First-principles data

With DFT-PBEsol, we obtain for BeZn2CdTe4 (space group P-42m) a unit cell volume of 222.3 Å³, a number of formula units Z of 1 and a volume per atom of 27.79 Å³. Calculations on rock-salt ScN (space group Fm-3m, cubic) with DFT-PBEsol yield a cell volume V of 89.02 Å³ and a number of atoms in the cell of 8. With SevenNet-l3i5 (machine-learned potential), we obtain for YScPd2 (space group Fm-3m) a cell volume of 321.2 Å³, a number of formula units Z of 4 and a volume per atom of 20.08 Å³. Calculations on IrS<sub>2</sub> (space group Pnma, orthorhombic) with RPBE yield a conventional cell volume of 419.5 Å³, a number of atoms in the cell of 24 and a volume per atom of 17.48 Å³. With DFT (r2SCAN), we obtain for MnVO3 (space group R-3) a unit-cell volume (hexagonal axes) of 311.1 Å³, a number of formula units Z of 6 and a volume per atom of 10.37 Å³. With DFT (r2SCAN), we obtain for Tl<sub>3</sub>NbSe<sub>4</sub> (space group I-43m, cubic) a conventional cell volume (Z = 2) of 504.3 Å³ and a volume per atom of 31.52 Å³. With DFT (r2SCAN), we obtain for Al<sub>2</sub>O(P<sub>2</sub>O<sub>7</sub>) (space group C2/c, monoclinic) a volume of the unit cell of 581.8 Å³ and a number of atoms in the cell of 48. With DFT (r2SCAN), we obtain for Co<sub>3</sub>SiAl<sub>2</sub> (space group P4/mmm, tetragonal) a cell volume V (Z = 1) of 66.19 Å³ and a volume per atom of 11.03 Å³. With optB88-vdW, we obtain for Sn<sub>2</sub>CN<sub>4</sub> (space group Aea2, orthorhombic) a unit cell volume of 528.4 Å³ and a number of formula units Z of 4. With revTPSS, we obtain for LaRuSn<sub>3</sub> (space group I4mm, tetragonal) a cell volume of 245.8 Å³, a number of atoms in the cell of 10 and a volume per atom of 24.58 Å³. With r²SCAN+rVV10, we obtain for delafossite LaCuO<sub>2</sub> (space group R-3m, rhombohedral) a cell volume (hexagonal axes, Z = 3) of 214.9 Å³. With PBE0, we obtain for NH4NaLi2Lu3Be2F17 (space group R3) a conventional cell volume (hexagonal axes, 90 atoms) of 1046 Å³.